compound	symmetry	system	theory	result	observed
Ba$_2$Ga$_5$Al$_3$	No. 115	-	r²SCAN	distance to the convex hull 34 meV/atom; cohesive energy 3.33 eV atom⁻¹; DOS at E$_F$ 0.23 per eV per atom; Sommerfeld constant without mass enhancement 5.4 mJ/(mol K²); density ρ 5.13 g/cm3	-
Cr$_4$Cu$_2$CN	No. 25	+1.5% uniaxial strain along [001]	PBEsol+DMFT	linear specific heat coefficient γ 25.960 mJ/(mol K²)	-
TiPtGeSi	No. 31	-	PBEsol+DMFT	linear specific heat coefficient γ 4.800 mJ/(mol K²)	-
MgIr$_6$Al$_5$	No. 71	-	r²SCAN	distance to the convex hull 0.0 meV/atom; cohesive energy 6.19 eV atom⁻¹; DOS at E$_F$ 0.10 per eV per atom; Sommerfeld constant without mass enhancement 3.0 mJ/(mol K²); density ρ 13.43 g/cm3; ΔH$_f$ (incl. SOC) -0.965 eV atom⁻¹	-
rhombohedral Sb2Se3	R-3m	-	r2SCAN+rVV10	constant-volume heat capacity at 50 K 65.0 J/(mol K); constant-volume heat capacity at 100 K 101.5 J/(mol K); constant-volume heat capacity at 200 K 118.0 J/(mol K); constant-volume heat capacity at 298 K 121.5 J/(mol K); constant-volume heat capacity at 600 K 124.0 J/(mol K); constant-volume heat capacity at 1000 K 124.5 J/(mol K)	Sb2Se3 (Pnma): heat capacity = 124.9 J/(mol K) (298.15 K)
Mn$_3$Co$_4$Sb	No. 139	-	r²SCAN	distance to the convex hull 18 meV/atom; cohesive energy 4.05 eV atom⁻¹; DOS at E$_F$ 0.40 per eV per atom; Sommerfeld constant without mass enhancement 7.60 mJ/(mol K²); density ρ 8.75 g/cm3; ΔH$_f$ (incl. SOC) -0.157 eV atom⁻¹	-
Ca$_3$PbH$_2$	No. 63	-	r²SCAN	S$_{vib}$(50 K) 25.2 J/(mol K); S$_{vib}$(100 K) 65.4 J/(mol K); S$_{vib}$(200 K) 123.6 J/(mol K); S$_{vib}$(298 K) 163.2 J/(mol K); S$_{vib}$(600 K) 246.6 J/(mol K); S$_{vib}$(1000 K) 316.2 J/(mol K)	-
HfNi4P2	P42/mnm	-	r²SCAN	S$_{vib}$(50 K) 12.6 J/(mol K); S$_{vib}$(100 K) 52.5 J/(mol K); S$_{vib}$(200 K) 131.6 J/(mol K); S$_{vib}$(298 K) 190.4 J/(mol K); S$_{vib}$(600 K) 305.2 J/(mol K); S$_{vib}$(1000 K) 392.7 J/(mol K)	-
Sc$_4$Mo$_4$Sn$_3$Ge	No. 107	-	PBEsol+DMFT	linear specific heat coefficient γ 16.38 mJ/(mol K²)	-
MnCu$_4$S$_5$	No. 82	-	PBEsol+DMFT	linear specific heat coefficient γ 22.00 mJ/(mol K²)	-
ScZrCo$_2$Al	No. 44	-	r²SCAN	distance to the convex hull 70 meV/atom; cohesive energy 4.93 eV atom⁻¹; DOS at E$_F$ 0.53 per eV per atom; Sommerfeld constant without mass enhancement 6.20 mJ/(mol K²); density ρ 5.85 g/cm3	-
CaPd$_4$Si$_{12}$	No. 204	-	r²SCAN	distance to the convex hull 220 meV/atom; cohesive energy 4.52 eV atom⁻¹; DOS at E$_F$ 0.46 per eV per atom; Sommerfeld constant without mass enhancement 18.4 mJ/(mol K²); density ρ 4.56 g/cm3	-